Computed values

Compound & Space group & observed & Functional & Result \\
\hline
C12H16CdK2N12O16 & No. 12 & - & r2SCAN+rVV10 shifted to the HSE06 gap & static refractive index n(0) 1.67; clamped-ion dielectric permittivity ε(∞) 2.81; optical constant n at 589 nm 1.70; long-wavelength refractive-index anisotropy 0.329; Δn(589 nm) 0.352; Abbe coefficient 43 \\
BaO6SrWY & No. 3 & - & r2SCAN+U shifted to the HSE06 gap & static refractive index n(0) 2.21; clamped-ion dielectric permittivity ε(∞) 4.86; optical constant n at 589 nm 1.88; long-wavelength refractive-index anisotropy 0.073; Δn(589 nm) 0.266; optical absorption edge at 1 μm⁻¹ (direct transitions only) 1.60 eV \\
ordered Sr0.75Ca0.25O & No. 221 & - & r2SCAN shifted to the HSE06 gap & static refractive index n(0) 1.82; clamped-ion dielectric permittivity ε(∞) 3.33; optical constant n at 589 nm 1.86; Abbe coefficient 37; optical absorption edge at 1 μm⁻¹ (direct transitions only) 4.95 eV; theoretical absorption onset relative to the band gap 0.08 eV \\
N4Sr3U & No. 13 & - & r2SCAN shifted to the HSE06 gap & static refractive index n(0) 2.46; clamped-ion dielectric permittivity ε(∞) 6.06; optical constant n at 589 nm 2.64; long-wavelength refractive-index anisotropy 0.124; Δn(589 nm) 0.146; optical absorption edge at 1 μm⁻¹ (direct transitions only) 2.77 eV \\
BaMgSe2 & No. 62 & - & r2SCAN+rVV10 shifted to the HSE06 gap & static refractive index n(0) 2.29; clamped-ion dielectric permittivity ε(∞) 5.26; optical constant n at 589 nm 2.41; long-wavelength refractive-index anisotropy 0.029; Δn(589 nm) 0.042; optical absorption edge at 1 μm⁻¹ (direct transitions only) 3.39 eV \\
Ba2CaF2O2 & No. 139 & - & r2SCAN shifted to the HSE06 gap & static refractive index n(0) 1.74; clamped-ion dielectric permittivity ε(∞) 3.01; optical constant n at 589 nm 1.76; long-wavelength refractive-index anisotropy 0.010; Δn(589 nm) 0.010; Abbe coefficient 40 \\
Tl2HgZnCl6 & C2/m & - & r2SCAN+rVV10 shifted to the HSE06 gap & static refractive index n(0) 2.04; clamped-ion dielectric permittivity ε(∞) 4.16; optical constant n at 589 nm 2.11; long-wavelength refractive-index anisotropy 0.079; Δn(589 nm) 0.090; Abbe coefficient 20 \\
Gd2Ru2O7 & Fd-3m & - & r2SCAN shifted to the HSE06 gap & static refractive index n(0) 2.62; clamped-ion dielectric permittivity ε(∞) 6.84; optical constant n at 589 nm 3.03; optical absorption edge at 1 μm⁻¹ (direct transitions only) 1.84 eV; theoretical absorption onset relative to the band gap 0.28 eV; optical absorption edge at 10 μm⁻¹ (direct transitions only) 2.03 eV \\
Rb2BiPuTe4 & P2/m & - & r2SCAN+rVV10 shifted to the HSE06 gap & static refractive index n(0) 2.70; clamped-ion dielectric permittivity ε(∞) 7.29; optical constant n at 589 nm 3.09; long-wavelength refractive-index anisotropy 0.324; Δn(589 nm) 0.671; optical absorption edge at 1 μm⁻¹ (direct transitions only) 2.16 eV \\
FrO4Rb & No. 12 & - & r2SCAN shifted to the HSE06 gap & static refractive index n(0) 1.71; clamped-ion dielectric permittivity ε(∞) 2.92; optical constant n at 589 nm 2.00; long-wavelength refractive-index anisotropy 0.331; Δn(589 nm) 0.617; optical absorption edge at 1 μm⁻¹ (direct transitions only) 2.36 eV \\
Ge2K2O6Th & No. 12 & - & r2SCAN shifted to the HSE06 gap & static refractive index n(0) 1.79; clamped-ion dielectric permittivity ε(∞) 3.21; optical constant n at 589 nm 1.82; long-wavelength refractive-index anisotropy 0.013; Δn(589 nm) 0.018; Abbe coefficient 37 \\
MgO3Ti & No. 2 & MgO3Ti (geikielite (hexagonal), R-3): refractive index = 2.19 (mean index) & r2SCAN shifted to the HSE06 gap & static refractive index n(0) 1.79; clamped-ion dielectric permittivity ε(∞) 3.20; optical constant n at 589 nm 1.82; long-wavelength refractive-index anisotropy 0.172; Δn(589 nm) 0.187; Abbe coefficient 33 \\
GaH3Na & No. 14 & - & r2SCAN shifted to the HSE06 gap & static refractive index n(0) 1.81; clamped-ion dielectric permittivity ε(∞) 3.28; optical constant n at 589 nm 1.87; long-wavelength refractive-index anisotropy 0.078; Δn(589 nm) 0.097; Abbe coefficient 18 \\
AgF6LiPd2 & No. 146 & - & r2SCAN shifted to the HSE06 gap & static refractive index n(0) 1.83; clamped-ion dielectric permittivity ε(∞) 3.36; optical constant n at 589 nm 1.92; long-wavelength refractive-index anisotropy 0.026; Δn(589 nm) 0.033; Abbe coefficient 12 \\
BiGeRbS4 & No. 14 & - & r2SCAN+rVV10 shifted to the HSE06 gap & static refractive index n(0) 2.49; clamped-ion dielectric permittivity ε(∞) 6.22; optical constant n at 589 nm 2.69; long-wavelength refractive-index anisotropy 0.147; Δn(589 nm) 0.207; optical absorption edge at 1 μm⁻¹ (direct transitions only) 2.90 eV \\
Cl2FFeK & No. 123 & - & r2SCAN+U shifted to the HSE06 gap & static refractive index n(0) 1.70; clamped-ion dielectric permittivity ε(∞) 2.88; optical constant n at 589 nm 1.72; long-wavelength refractive-index anisotropy 0.084; Δn(589 nm) 0.092; Abbe coefficient 42 \\
Tl3Sr2PaO6 & C2/m & - & r2SCAN shifted to the HSE06 gap & static refractive index n(0) 2.32; clamped-ion dielectric permittivity ε(∞) 5.40; optical constant n at 589 nm 2.49; long-wavelength refractive-index anisotropy 0.035; Δn(589 nm) 0.066; Abbe coefficient 9.2 \\
Na2Mg(SO4)2·16H2O & No. 2 & - & r2SCAN+rVV10 shifted to the HSE06 gap & static refractive index n(0) 1.44; clamped-ion dielectric permittivity ε(∞) 2.08; optical constant n at 589 nm 1.45; long-wavelength refractive-index anisotropy 0.007; Δn(589 nm) 0.007; Abbe coefficient 86 \\
Ca2BiH & P4/nmm & - & r2SCAN shifted to the HSE06 gap + SOC & static refractive index n(0) 3.04; clamped-ion dielectric permittivity ε(∞) 9.24; optical constant n at 589 nm 3.90; long-wavelength refractive-index anisotropy 0.042; Δn(589 nm) 0.041; optical absorption edge at 1 μm⁻¹ (direct transitions only) 1.50 eV \\
CsMo2O8Sc & No. 164 & - & r2SCAN shifted to the HSE06 gap & static refractive index n(0) 1.81; clamped-ion dielectric permittivity ε(∞) 3.27; optical constant n at 589 nm 1.85; long-wavelength refractive-index anisotropy 0.026; Δn(589 nm) 0.026; Abbe coefficient 29 \\
BBaCeS4 & No. 11 & - & r2SCAN shifted to the HSE06 gap & static refractive index n(0) 2.18; clamped-ion dielectric permittivity ε(∞) 4.76; optical constant n at 589 nm 2.24; long-wavelength refractive-index anisotropy 0.045; Δn(589 nm) 0.049; Abbe coefficient 28 \\
AsKSe2 & No. 9 & - & r2SCAN+rVV10 shifted to the HSE06 gap & static refractive index n(0) 2.39; clamped-ion dielectric permittivity ε(∞) 5.71; optical constant n at 589 nm 2.65; long-wavelength refractive-index anisotropy 0.203; Δn(589 nm) 0.278; optical absorption edge at 1 μm⁻¹ (direct transitions only) 2.42 eV \\
KPuSnF6 & P3 & - & r2SCAN shifted to the HSE06 gap & static refractive index n(0) 1.63; clamped-ion dielectric permittivity ε(∞) 2.65; optical constant n at 589 nm 1.64; long-wavelength refractive-index anisotropy 0.002; Δn(589 nm) 0.002; Abbe coefficient 58 \\
Sc4Se9Y2 & No. 165 & - & r2SCAN+rVV10 shifted to the HSE06 gap & static refractive index n(0) 2.71; clamped-ion dielectric permittivity ε(∞) 7.36; optical constant n at 589 nm 3.06; long-wavelength refractive-index anisotropy 0.017; Δn(589 nm) 0.066; optical absorption edge at 1 μm⁻¹ (direct transitions only) 2.45 eV \\